film of Ag(001) on B-terminated aluminium diboride-structured ZrB2(0001)
functional: r2SCAN+rVV10
work of separation W_sep: 2.90 J/m²
work of adhesion (lesser of the work of separation and twice the metal surface energy): 2.59 J/m²
contact angle: 0 degrees
interfacial distance: 2.16 Å

Fm-3m Pt(111) on top of Fdd2 Sr3P4(010)
functional: r2SCAN+rVV10
remark: this method failed a lab check: work of separation
work of separation W_sep: 2.24 J/m²

F-43m ZnSe(110) on top of I-42d CuAlSe2(110)
functional: r2SCAN+rVV10
ideal work of separation: 1.12 J/m²
closest atomic contact across the interface: 2.37 Å
interface dipole barrier: -0.31 eV

Fm-3m ZrB12(111) on top of R-3m TlSbTe2(0001)
functional: r2SCAN+rVV10
remark: this method failed a lab check: work of separation
work of separation W_sep: 0.615 J/m²

P63/mmc Nd(0001) on Fm-3m YB12(100)
functional: r2SCAN+rVV10
work of separation W_sep: 3.57 J/m²
minimum distance across the interface d_min: 2.52 Å
work function of Nd minus that of YB12: -1.72 eV

Fd-3m HfW2(100) on top of Fm-3m Cu(100)
functional: r2SCAN+rVV10
work of separation W_sep: 4.03 J/m²
minimum distance across the interface d_min: 2.45 Å
work function of HfW2 minus that of Cu: -0.402 eV

R-3m Bi2Te3(0001) on top of I-42d AgInTe2(110)
functional: r2SCAN+rVV10
work of separation W_sep: 0.19 J/m²
minimum distance across the interface d_min: 3.53 Å
potential step due to the interface dipole: 0.02 eV

Mg(0001) on C(110) (diamond structure)
functional: r2SCAN+rVV10
remark: this method failed its lab check
work of separation W_sep: 3.10 J/m²
work of adhesion (lesser of the work of separation and twice the metal surface energy): 1.33 J/m²
contact angle: 0 degrees